First-principles data

| crystal | symmetry | functional | remark | result |
|---|---|---|---|---|
| SnV₄N₂Se | P6̄m2 | DFT-r2SCAN | doubtful | total spin moment per formula unit 0.05 μB |
| IrOsB₂ | P6̄m2 | DFT-r2SCAN | - | magnetic moment 0.00 μB per formula unit |
| Fe₄LaSi₂ | I4/mmm | DFT-r2SCAN | the magnetic order is undecided | magnetic moment per formula unit 0.00 μB |
| PuLi₈S₆ | R3̄ | DFT-r2SCAN | - | total magnetic moment 4.00 μB per formula unit |
| lithium hexafluorotitanate | P3̄1c | DFT-r2SCAN | - | total spin moment per formula unit 0.00 μB |
| VMo3N4 | P63mc | DFT-r2SCAN | - | net moment per formula unit 0.29 μB |
| Ni₂Cu₂TeO₆ | C2/m | DFT-r2SCAN | other calculations of this phase find no net moment | total spin moment 3.93 μB/formula unit |
| Mn₆PbTe₇ | R3m | DFT-r2SCAN | another spin order may be lower | total spin moment 29.99 μB/formula unit |
| Sn₂TiMnGd | I4̄m2 | DFT-PBEsol | not the ground state; doubtful | net magnetic moment 8.44 μB per formula unit |
| Ga₂Hg₂Sr | I4/mmm | DFT-PBEsol | - | M_tot 0.00 μB per formula unit |
| Si₂O₃Br₂ | I4₁ | DFT-r2SCAN | - | M_tot 0.00 μB per formula unit |
| RuMg₂Cl₆ | C2/m | r²SCAN+rVV10 | - | net moment per formula unit 0.00 μB |
| NiFe | Pm3̄m | DFT-r2SCAN | - | magnetic moment per formula unit 3.74 μB |
| bismuth nickel manganese oxide | C2/c | r²SCAN+U | - | magnetic moment 5.0 μB/formula unit |
| barium diazide | P2₁/m | DFT-r2SCAN | - | total magnetic moment 0.00 μB/formula unit |
| titanyl fluoride | P6̄m2 | r²SCAN+U | - | net moment per formula unit 0.00 μB |
| BaMn2As2 | I4/mmm | DFT-PBE | not the ground state | total spin moment per formula unit 3.94 μB |
| EuAg2GaGe | I4mm | DFT (LDA) | another spin order may be lower | total magnetic moment per formula unit 6.79 μ_B |
| PdTeSe | P3m1 | optB86b-vdW | - | magnetic moment per formula unit 0.00 μB |
| CaPt2Ge2 | I4/mmm | DFT-r2SCAN | - | magnetic moment 0.00 μB/formula unit |
| InFe₅ | P4/mmm | DFT-PBEsol | doubtful; another spin order may be lower | magnetic moment 10.82 μB per formula unit |
| Zn₉CaSi₂ | I4₁/amd | DFT-r2SCAN | - | magnetic moment 0.00 μB/formula unit |
| GaZnV | P6₃/mmc | DFT (LDA) | another spin order may be lower | net magnetic moment 0.94 μB/formula unit |
| GaCsSi₂As₄ | I4̄m2 | HSE06+D3 | - | magnetic moment 0.00 μB/formula unit |
| CoMgO₂ | P3m1 | DFT-PBEsol | not the ground state | total magnetic moment 3.0 μB/formula unit |
| ZrSiSe | Pnma | r²SCAN+rVV10 | - | net magnetic moment 0.00 μB/formula unit |
| Ir₃Ge₂ | Cmcm | DFT-r2SCAN | - | net magnetic moment 0.00 μB per formula unit |
| VCa₃N₃ | Cmcm | r²SCAN+rVV10 | - | magnetic moment 0.00 μB/formula unit |
| Mn₆MgSe₅Te₂ | R3m | DFT-PBEsol | another spin order may be lower | magnetic moment 29.54 μB/formula unit |
| Na6H2TeS | I-42m | r²SCAN+rVV10 | - | total magnetic moment 0.00 μB per formula unit |
| BaNaP | P6₃/mmc | DFT-r2SCAN | - | total spin moment 0.00 μB/formula unit |
| BaV6O11 | P63/mmc | PBE0 | - | magnetic moment per formula unit 10.00 μB |